Computed values

| formula | symmetry | case | theory | result |
|---|---|---|---|---|
| rhombohedral Cd2In2O5 (cadmium indium oxide) | No. 160 | - | r2SCAN | average electron effective mass 0.14 m_0 |
| rhombohedral Y3ScO6 (yttrium scandium oxide) | No. 146 | (11-20)-oriented surface | r²SCAN+rVV10 | surface formation energy 1.61 J/m² |
| tetragonal BaPd8As4 (barium palladium arsenide) | No. 87 | - | r2SCAN | formation enthalpy -0.57 eV atom⁻¹ |
| rhombohedral MgHf3Fe8 intermetallic | No. 160 | - | r2SCAN | m(Mg) -0.18 μB |